Calculated properties

## BiCa₂Pd₄Sb₃ (P-4m2)
r2SCAN results
volume of the unit cell (10 atoms): 231.3 Å³

## Ga₄SeTe₅ (P1)
PET-OMat-S+D3(BJ) (machine-learned potential) results
volume of the unit cell: 299.2 Å³
number of atoms in the cell: 10

## Zr₃C₂H (P-3m1)
LDA results
volume of the unit cell: 74.22 Å³
number of atoms in the cell: 6
volume per atom: 12.37 Å³

## Hf₄Sc₁₈Zn₄₁ (P1)
r2SCAN results
volume of the unit cell (Z = 1): 1080 Å³
volume per atom: 17.14 Å³

## CdS₃TeZn₃ (P3m1)
r2SCAN results
volume of the unit cell (8 atoms): 183.8 Å³

## spinel Co₂O₄Ti (Fd-3m)
r2SCAN results
volume of the unit cell (56 atoms): 593.0 Å³

## HgNa₃ (Fm-3m)
r2SCAN results
volume of the unit cell: 442.6 Å³
number of atoms in the cell: 16

## AlBP₂ (P-4m2)
PBE+D3(BJ) results
volume of the unit cell (Z = 1): 63.30 Å³

## BaCO₃ (Imm2)
PBEsol results
volume of the unit cell (Z = 2): 158.6 Å³
volume per atom: 15.86 Å³

## MnZrN (P4/mmm)
r2SCAN+rVV10 results
volume of the unit cell (Z = 3): 115.9 Å³

## MgPtZr₂ (P4mm)
r2SCAN results
volume of the unit cell (Z = 1): 80.64 Å³

## Si₆W₂Zr (C222)
PBEsol results
volume of the unit cell (18 atoms): 255.0 Å³

## Bi₃La₄Te (Cmmm)
r2SCAN results
volume of the unit cell: 580.2 Å³
number of atoms in the cell: 16
volume per atom: 36.26 Å³

## CaNiSr₃ (Fmm2)
HSE06 results
volume of the unit cell (20 atoms): 850.4 Å³

## AlB2-type B₂Sc (P6/mmm)
HSE06+D3 results
volume of the unit cell (3 atoms): 28.92 Å³
volume per atom: 9.640 Å³

## Ca₂GaIn₃Te₈ (Pm)
r2SCAN results
volume of the unit cell: 478.3 Å³
number of formula units Z: 1